Computed values

TiFeCuIn (F-43m) was studied in LAK (remark: not the ground state; doubtful), where its unit cell volume (16 atoms) equals 257.9 Å³.

Y3Co4 (Immm) was studied in DFT (r2SCAN), where its volume of the conventional unit cell (Z = 2) equals 270.8 Å³.

Within DFT (r2SCAN), Ti2CN (I4_1/amd) is found to have a unit cell volume of 156.6 Å³ and a number of atoms in the cell of 16.

S (P3_221) was studied in rev-vdW-DF2, where its volume of the unit cell (9 atoms) equals 210.6 Å³ and its volume per atom equals 23.40 Å³.

Within DFT (r2SCAN), Ni2Be11 (I-43m) is found to have a unit cell volume (52 atoms) of 433.7 Å³ and a volume per atom of 8.340 Å³.

Ra2Ba3SrSe6 (Cm) was studied in hybrid DFT (HSE06), where its unit cell volume equals 878.6 Å³, its number of formula units Z equals 2 and its volume per atom equals 36.61 Å³.

Within r²SCAN-L, MgRuPdIn (F-43m) is found to have a cell volume V (16 atoms) of 259.6 Å³.

Within r²SCAN+SOC, Ti3InN (C2/m) is found to have a volume of the unit cell of 300.0 Å³, a number of formula units Z of 4 and a volume per atom of 15.00 Å³.